V₂Sr₂OF₁₀ [Cmce]
functional: r²SCAN+U
net magnetization: 0.13 μ_B/atom

Ni₅B₂ [Cmmm]
functional: r²SCAN
net magnetization: 0.25 μ_B/atom

Pd₄CaSb₂ [P4₂/mnm]
functional: r²SCAN
net magnetization: 0.00 μ_B/atom

Ni₁₅Mn₂Ca₂ [R-3m]
functional: r²SCAN
net magnetization: 0.86 μ_B/atom

Sc2Fe3Ru [R-3m]
functional: r²SCAN
net magnetization: 1.03 μ_B/atom

B2 IrY
functional: rVV10
net magnetization: 0.00 μ_B/atom

CeAsTe [I4/mmm]
functional: r²SCAN+rVV10
net magnetization: 0.00 μ_B/atom

Bi₂CdIr₂La [P-4m2]
functional: r²SCAN+rVV10
net magnetization: 0.00 μ_B/atom

PtMn₃ [P6₃/mmc]
functional: r²SCAN
net magnetization: 0.92 μ_B/atom

NbAs (niobium arsenide) [I4₁md]
functional: r²SCAN+rVV10
net magnetization: 0.00 μ_B/atom

NaV3F10 [C2/c]
functional: r²SCAN+U
net magnetization: 0.43 μ_B/atom

NpLiRbO₃ [Cmcm]
functional: r²SCAN
net magnetization: 0.50 μ_B/atom

BaSrCa14 [Amm2]
functional: r²SCAN
net magnetization: 0.11 μ_B/atom

CrZn3Se4 [P-43m], spins alternating (111) planes
functional: r²SCAN
net magnetization: 0.00 μ_B/atom

NbCrO₅ [P4/nmm]
functional: r²SCAN+U+rVV10
net magnetization: 0.14 μ_B/atom

Fe₄Ba₄O₁₁ [P1]
functional: r²SCAN+U
net magnetization: 0.00 μ_B/atom

VIn₂O₅ [Pna2₁]
functional: r²SCAN+U
net magnetization: 0.12 μ_B/atom

Al₂Pt₈Fe [C2/m]
functional: r²SCAN
net magnetization: 0.37 μ_B/atom

Ce₂Ba₃O₆ [C2/m]
functional: r²SCAN+U
net magnetization: 0.00 μ_B/atom

Mn₂CuO₅ [Cc]
functional: r²SCAN+U
net magnetization: 0.62 μ_B/atom

Ga₂FeZr₆ [P-62m]
functional: r²SCAN
net magnetization: 0.00 μ_B/atom

Ni₂Mo₃V₃ [R32]
functional: optB88-vdW
net magnetization: 0.10 μ_B/atom

NbCoRa₂O₆ [I4/mmm]
functional: r²SCAN+U
net magnetization: 0.00 μ_B/atom

SnNH₃IF [P1]
functional: rev-vdW-DF2
net magnetization: 0.00 μ_B/atom